{"formula": "Sc8Te", "sg": "I4/mmm", "xc": "PBEsol, harmonic", "top-to-bottom frequency ratio of the lowest-lying gap in the PBEsol phonon spectrum (1 when there is no gap)": 1, "ZPE (PBEsol) [meV atom⁻¹]": 27.9, "vibrational contribution to the entropy at T = 298 K from DFT-PBEsol [J/(mol K)]": 315.0}
{"formula": "In7AlAs8", "sg": "F-43m", "case": "element: In", "xc": "PBEsol, harmonic", "top-to-bottom frequency ratio of the lowest-lying gap in the PBEsol phonon spectrum (1 when there is no gap)": 1.31, "ZPE (PBEsol) [meV atom⁻¹]": 28.3, "vibrational contribution to the entropy at T = 298 K from DFT-PBEsol [J/(mol K)]": 606, "PBEsol indium phonon band center [cm^-1]": 118, "PBEsol average force constant of indium [N/m]": 127, "1D u_rms (In, 0 K, PBEsol) [Å]": 0.0428}
{"formula": "beta-lithium metatitanate (Li2TiO3)", "xc": "PBEsol, harmonic", "top-to-bottom frequency ratio of the lowest-lying gap in the PBEsol phonon spectrum (1 when there is no gap)": 1, "ZPE (PBEsol) [meV atom⁻¹]": 70.7, "vibrational contribution to the entropy at T = 298 K from DFT-PBEsol [J/(mol K)]": 94.8, "harmonic volumetric lattice heat capacity CV/V at 298 K (PBEsol) [MJ/(m³·K)]": 3.56, "lab value": "standard entropy 91.8 J/(mol K) (298.15 K)"}
{"formula": "Ba3PtSb2", "sg": "Pnma", "case": "element: Sb", "xc": "PBEsol, harmonic", "top-to-bottom frequency ratio of the lowest-lying gap in the PBEsol phonon spectrum (1 when there is no gap)": 1, "ZPE (PBEsol) [meV atom⁻¹]": 15.6, "vibrational contribution to the entropy at T = 298 K from DFT-PBEsol [J/(mol K)]": 298.8, "PBEsol antimony phonon band center [cm^-1]": 98, "PBEsol average force constant of antimony [N/m]": 77, "1D u_rms (Sb, 0 K, PBEsol) [Å]": 0.0417}
{"formula": "C2LuNb", "sg": "R-3m", "xc": "PBEsol, harmonic", "top-to-bottom frequency ratio of the lowest-lying gap in the PBEsol phonon spectrum (1 when there is no gap)": 1.48, "ZPE (PBEsol) [meV atom⁻¹]": 67.2, "vibrational contribution to the entropy at T = 298 K from DFT-PBEsol [J/(mol K)]": 75.6}
{"formula": "Zr3Ti2Si3", "sg": "P63/mcm", "xc": "PBEsol, harmonic", "top-to-bottom frequency ratio of the lowest-lying gap in the PBEsol phonon spectrum (1 when there is no gap)": 1, "ZPE (PBEsol) [meV atom⁻¹]": 44.3, "vibrational contribution to the entropy at T = 298 K from DFT-PBEsol [J/(mol K)]": 198.4}
{"formula": "cubic O3SrV", "sg": "Pm-3m", "xc": "PBEsol, harmonic", "top-to-bottom frequency ratio of the lowest-lying gap in the PBEsol phonon spectrum (1 when there is no gap)": 1, "ZPE (PBEsol) [meV atom⁻¹]": 63.0, "vibrational contribution to the entropy at T = 298 K from DFT-PBEsol [J/(mol K)]": 98.0, "harmonic volumetric lattice heat capacity CV/V at 298 K (PBEsol) [MJ/(m³·K)]": 2.937}
{"formula": "Mn4N5Zn", "sg": "I4/m", "xc": "PBEsol, harmonic", "top-to-bottom frequency ratio of the lowest-lying gap in the PBEsol phonon spectrum (1 when there is no gap)": 1.08, "ZPE (PBEsol) [meV atom⁻¹]": 56.5, "vibrational contribution to the entropy at T = 298 K from DFT-PBEsol [J/(mol K)]": 211, "harmonic volumetric lattice heat capacity CV/V at 298 K (PBEsol) [MJ/(m³·K)]": 3.88}
{"formula": "Al2MgN4Si", "sg": "Pmn21", "xc": "PBEsol, harmonic", "top-to-bottom frequency ratio of the lowest-lying gap in the PBEsol phonon spectrum (1 when there is no gap)": 1.02, "ZPE (PBEsol) [meV atom⁻¹]": 96.0, "vibrational contribution to the entropy at T = 298 K from DFT-PBEsol [J/(mol K)]": 87.2}
{"formula": "Ge7Ir3", "sg": "Im-3m", "case": "element: Ge", "xc": "PBEsol, harmonic", "top-to-bottom frequency ratio of the lowest-lying gap in the PBEsol phonon spectrum (1 when there is no gap)": 1, "ZPE (PBEsol) [meV atom⁻¹]": 31.3, "vibrational contribution to the entropy at T = 298 K from DFT-PBEsol [J/(mol K)]": 325, "PBEsol germanium phonon band center [cm^-1]": 180, "PBEsol average force constant of germanium [N/m]": 152, "1D u_rms (Ge, 0 K, PBEsol) [Å]": 0.0385}
{"formula": "ThSe (thorium monoselenide)", "sg": "Fm-3m", "xc": "PBEsol, harmonic", "top-to-bottom frequency ratio of the lowest-lying gap in the PBEsol phonon spectrum (1 when there is no gap)": 1.93, "ZPE (PBEsol) [meV atom⁻¹]": 24.6, "vibrational contribution to the entropy at T = 298 K from DFT-PBEsol [J/(mol K)]": 81.0}
{"formula": "CdCo5In10", "sg": "P2/m", "xc": "PBEsol, harmonic", "top-to-bottom frequency ratio of the lowest-lying gap in the PBEsol phonon spectrum (1 when there is no gap)": 1, "ZPE (PBEsol) [meV atom⁻¹]": 24.6, "vibrational contribution to the entropy at T = 298 K from DFT-PBEsol [J/(mol K)]": 640}
{"formula": "AsNiSb", "sg": "Pmn21", "case": "element: Sb", "xc": "PBEsol, harmonic", "top-to-bottom frequency ratio of the lowest-lying gap in the PBEsol phonon spectrum (1 when there is no gap)": 1.06, "ZPE (PBEsol) [meV atom⁻¹]": 31.3, "vibrational contribution to the entropy at T = 298 K from DFT-PBEsol [J/(mol K)]": 99.3, "PBEsol antimony phonon band center [cm^-1]": 130, "PBEsol average force constant of antimony [N/m]": 140, "1D u_rms (Sb, 0 K, PBEsol) [Å]": 0.0357}
{"formula": "sulvanite-type copper tantalum telluride (Cu3TaTe4)", "case": "element: Te", "xc": "PBEsol, harmonic", "top-to-bottom frequency ratio of the lowest-lying gap in the PBEsol phonon spectrum (1 when there is no gap)": 1.14, "ZPE (PBEsol) [meV atom⁻¹]": 24.6, "vibrational contribution to the entropy at T = 298 K from DFT-PBEsol [J/(mol K)]": 319.2, "PBEsol tellurium phonon band center [cm^-1]": 122, "PBEsol average force constant of tellurium [N/m]": 138, "1D u_rms (Te, 0 K, PBEsol) [Å]": 0.0388}
{"formula": "pyrite-type zinc diselenide (ZnSe2)", "xc": "PBEsol, harmonic", "top-to-bottom frequency ratio of the lowest-lying gap in the PBEsol phonon spectrum (1 when there is no gap)": 1.413, "ZPE (PBEsol) [meV atom⁻¹]": 24.7, "vibrational contribution to the entropy at T = 298 K from DFT-PBEsol [J/(mol K)]": 117.6}
{"formula": "ordered GaSb0.25As0.75", "sg": "P-43m", "case": "element: Sb", "xc": "PBEsol, harmonic", "top-to-bottom frequency ratio of the lowest-lying gap in the PBEsol phonon spectrum (1 when there is no gap)": 1, "ZPE (PBEsol) [meV atom⁻¹]": 30.9, "vibrational contribution to the entropy at T = 298 K from DFT-PBEsol [J/(mol K)]": 69.6, "PBEsol antimony phonon band center [cm^-1]": 137, "PBEsol average force constant of antimony [N/m]": 173, "1D u_rms (Sb, 0 K, PBEsol) [Å]": 0.038}